Formula  Space group  Method  Result
Zn3Cd2MgO6  Cm  DFT-PBEsol  cell volume 314.5 Å³; number of atoms in the cell 24; volume per atom 13.10 Å³
B8 AlAs  -  CHGNet 0.3.0 (machine-learned potential)  cell volume (4 atoms) 74.50 Å³; volume per atom 18.62 Å³
CsCl-type CsBr  Pm-3m  r²SCAN+D3(BJ)  cell volume (2 atoms) 78.77 Å³; volume per atom 39.38 Å³
Mg2AuAg  P4/mmm  OFR2  cell volume (4 atoms) 69.06 Å³